Computed values

Ti4FeZn3 (P4/mmm) was studied in r²SCAN, where its average local spin moment of iron inside atom-centered spheres equals 1.66 μB.